Simulation summary

Ag2Mo3O9 (space group P-3m1, no. 164) by r2SCAN meta-GGA → magnetic moment 0.00 μB/formula unit
ScNi6Zn (space group P-6m2, no. 187) by DFT (PBEsol) (remark: another spin order may be lower) → magnetic moment 1.40 μB/formula unit
Ag2Rh3Zn (space group P4/mmm, no. 123) by LAK (remark: another spin order may be lower) → magnetic moment 2.09 μB/formula unit
Cu3Co4Ge2 (space group P-3m1, no. 164) by r2SCAN+rVV10 (remark: another spin order may be lower) → magnetic moment 4.18 μB/formula unit
CaCo2PtO6 (space group Cmcm, no. 63) by r2SCAN meta-GGA → magnetic moment 0.00 μB/formula unit
VNiIrPt (space group Pmmm, no. 47) by DFT (PBEsol) → magnetic moment 0.29 μB/formula unit
Fe2SiO4 (space group Pnma) by PBE+U (remark: in its own antiferromagnetic order) → magnetic moment 0.00 μB/formula unit
Ti4MnSe8 (space group F-43m, no. 216) by DFT (PBEsol) → magnetic moment 6.17 μB/formula unit
VSn3S4Se4 (space group P-3m1, no. 164) by DFT (PBE) (remark: another spin order may be lower) → magnetic moment 1.07 μB/formula unit
Bi2BeO4 (space group Fddd, no. 70) by B3LYP → magnetic moment 0.00 μB/formula unit
Li2Sn2Se3 (space group C2/c, no. 15) by r2SCAN meta-GGA → magnetic moment 0.00 μB/formula unit
Li3SrCaPN4 (space group P21/m, no. 11) by HSE06 hybrid DFT → magnetic moment 0.00 μB/formula unit
CsKSn2P2 (space group P63/mmc) by rev-vdW-DF2 → magnetic moment 0.00 μB/formula unit
PdSi2S5 (space group Amm2, no. 38) by optB86b-vdW → magnetic moment 0.00 μB/formula unit
MnCo2Ni5 (space group Cmmm, no. 65) by SCAN (remark: another spin order may be lower) → magnetic moment 10.50 μB/formula unit
Rh6InAl4Sn (space group P4/mmm, no. 123) by r2SCAN meta-GGA → magnetic moment 0.00 μB/formula unit